DFT results

Within Boltzmann equation in r2SCAN+U, with Er's mass set to 45, ErCrTeO6 [P-31c] (temperature: 300, mass of: Er, mass: 45.0) (remark: without scattering by spins) is found to have an orientation-averaged phonon thermal conductivity at room temperature from the Boltzmann transport equation using r²SCAN+U and a modified mass for one element of 14.16 W/m-K, a κ$_L$ along the highest-κ$_L$ direction with one element's mass modified (BTE, r²SCAN+U, 300 K) of 16.07 W/m-K, a lowest directional κ$_L$ at room temperature (r2SCAN+U, phonon BTE, one element's mass altered) of 10.34 W/m-K, a ratio of κ$_{ph}$ in the most conductive direction to that in the least conductive at room temperature with one element assigned a different mass (BTE, r2SCAN with Hubbard U) of 1.55, an isotopically pure κ$_{lat}$ at room temperature (orientational average, phonon BTE, r²SCAN+U, mass substitution on one element) of 14.36 W/m-K and a κ$_{lat}$(300 K) along the a axis from the BTE with r2SCAN+U force constants and mass substitution on one element of 16.07 W/m-K. Within Boltzmann equation in r2SCAN+U, with Ti's mass set to 183.8, TiW$_3$O$_8$ [Pm] (temperature: 300, grain: 50, mass of: Ti, mass: 183.8) is found to have an orientation-averaged phonon thermal conductivity at room temperature from the Boltzmann transport equation using r²SCAN+U and a modified mass for one element of 6.71 W/m-K, a κ$_L$ along the highest-κ$_L$ direction with one element's mass modified (BTE, r²SCAN+U, 300 K) of 7.35 W/m-K, a lowest directional κ$_L$ at room temperature (r2SCAN+U, phonon BTE, one element's mass altered) of 6.01 W/m-K, a ratio of κ$_{ph}$ in the most conductive direction to that in the least conductive at room temperature with one element assigned a different mass (BTE, r2SCAN with Hubbard U) of 1.22, an isotopically pure κ$_{lat}$ at room temperature (orientational average, phonon BTE, r²SCAN+U, mass substitution on one element) of 6.77 W/m-K and a mean relative phonon linewidth at room temperature (BTE, r2SCAN+U, one element's mass changed) of 1.12 %.